Calculated properties

At the DFT-r2SCAN level, Pt3Zn2Al (Cmmm, No. 65) shows an elastic constant C11 of 292 GPa, an elastic constant C12 of 165 GPa, an elastic constant C13 of 156 GPa, an elastic constant C22 of 291 GPa, an elastic constant C23 of 154 GPa and an elastic constant C33 of 264 GPa. At the r2SCAN+rVV10 with HSE06 band edges level, ZrSiTe/1L-ZrS3 (remark: this method failed a lab check: a barrier's change between two contacts, against spectra) shows an n-type barrier height of 0.291 eV and a p-type barrier height of 1.73 eV.